Compound & Theory & Mean linear thermal expansion coefficient at 300 K [10⁻⁶/K] & Mean Grüneisen parameter at 300 K & Heat capacity at constant pressure at 300 K [J/(mol K)] & Entropy at 298.15 K [J/(mol K)] & expt. \\
\hline
NaCl-type BaO & PBE & 18.48 & 2.132 & 48.88 & 74.94 & linear thermal expansion coefficient = 12.8 10⁻⁶/K, Grüneisen parameter = 1.56, heat capacity = 47.78 J/(mol K), standard entropy = 70.43 J/(mol K) \\
L21 Ni₂MgSb & PBEsol & 20.21 & 2.789 & 100.00 & 143.52 & - \\